Calculated properties

Q: What does r2SCAN meta-GGA give for CaC2 (I4/mmm)?
A: The electron density of states mass is 0.86 m_e, the effective density of conduction states at 300 K is 2e+19 per cm³, the distance to the next conduction band is 4.52 eV, the hole mass is 2.8 m_e, the hole density of states mass is 3.9 m_e and the effective density of valence states at 300 K is 1.9e+20 per cm³.

Task: estimate the GGA-PBEsol result for MnIr3 (P4/mmm) (+1.5% biaxial strain in the (110) plane) (remark: not the ground state).
Answer: density of states within about 0.4 eV of the Fermi level 1.022 states/eV per atom, highest zone-centre vibration of the computed cell 243.7 cm⁻¹, largest spin moment on one atom 2.491 μB, energy relative to the unstrained cell 12.82 meV/atom and mean in-plane stress, positive in tension 9.766 GPa

Task: estimate the r2SCAN meta-GGA result for Mg5Pd2Ga5 (C2/m).
Answer: absorption of a small sphere in water (400 to 700 nm) 12 μm²/μm³ and absorption of a small sphere in water (700 to 1350 nm) 3.5 μm²/μm³

Task: estimate the r2SCAN meta-GGA result for Th2PaN3 (C2/m).
Answer: nearest neighbours (Pa–N) 2.42 Å and nearest neighbours (Th–N) 2.54 Å

Task: estimate the r2SCAN+rVV10 result for SrLa3Sb3 (P213).
Answer: magnetic moment 0.27 μB/atom

Q: What does GGA-PBEsol give for Zr2Ru6C (Fm-3m)?
A: The volume is 13.9 Å³/atom.

Task: estimate the r2SCAN meta-GGA result for Cu6Ge19O32 (P2/m).
Answer: magnetic moment 0.00 μB/atom

Task: estimate the r2SCAN+rVV10 result for Sr4BiAs2 (I-42d).
Answer: formation energy -1.22 eV/atom